First-principles data

trigonal ordered Hf0.75Zr0.25P (P3m1, no. 156) was studied in DFT (r2SCAN), where its volume of the conventional unit cell equals 145.2 Å³, its number of atoms in the cell equals 8 and its volume per atom equals 18.15 Å³.
Mg2HgO3 (C2/c) was studied in PET-OMat-S+D3(BJ) (machine-learned potential), where its conventional cell volume (Z = 4) equals 270.5 Å³.
Within DFT (r2SCAN), MgCd2Zn4O7 (R3m) is found to have a unit cell volume (hexagonal axes, 42 atoms) of 543.8 Å³ and a volume per atom of 12.95 Å³.
Within PET-OMAD-S (machine-learned potential), rhombohedral BaLi2Ga (R-3m, no. 166) is found to have a unit cell volume (hexagonal axes, 12 atoms) of 310.0 Å³ and a volume per atom of 25.83 Å³.
rhombohedral LiInO2 (R-3m, no. 166) was studied in DFT (r2SCAN), where its cell volume (hexagonal axes) equals 130.7 Å³, its number of atoms in the cell equals 12 and its volume per atom equals 10.89 Å³.
Within hybrid DFT (HSE06), cubic ZnPd3Cu4 (Im-3m, no. 229) is found to have a unit cell volume (Z = 2) of 213.7 Å³.
Within DFT (r2SCAN), tetragonal Th2Pt4P3 (I-4m2, no. 119) is found to have a cell volume V of 334.8 Å³ and a number of atoms in the cell of 18.
monoclinic Li6Bi7Te14 (P2/m, no. 10) was studied in r²SCAN+rVV10, where its volume of the unit cell (Z = 2) equals 1618 Å³ and its volume per atom equals 29.97 Å³.
rhombohedral In3GaAlSb5 (R3m, no. 160) was studied in PET-OMAD-S (machine-learned potential), where its cell volume (hexagonal axes) equals 967.1 Å³, its number of formula units Z equals 3 and its volume per atom equals 32.24 Å³.
Pb2TaSnO6 (Fm-3m) was studied in DFT (PBEsol), where its unit cell volume (40 atoms) equals 542.8 Å³.
monoclinic NaCrSi2O6 (C2/c, no. 15) was studied in DFT-LDA, where its cell volume V equals 404.4 Å³, its number of formula units Z equals 4 and its volume per atom equals 10.11 Å³.
Within DFT (PBEsol), orthorhombic TiW2NbO8 (Cmm2, no. 35) is found to have a unit cell volume (24 atoms) of 265.0 Å³.
Cs2Be3S4 (Ibam) was studied in DFT (PBE), where its volume of the conventional unit cell (36 atoms) equals 792.7 Å³.
MgFeRhPt (F-43m) was studied in PET-OMat-S (machine-learned potential), where its volume of the conventional unit cell equals 232.8 Å³ and its number of atoms in the cell equals 16.
Within DFT (r2SCAN), rhombohedral MgPb2P2 (R-3m, no. 166) is found to have a unit cell volume (hexagonal axes) of 384.4 Å³ and a number of atoms in the cell of 15.
tetragonal YTiRh2 (P4/mmm, no. 123) was studied in DFT (r2SCAN), where its cell volume V (4 atoms) equals 69.00 Å³.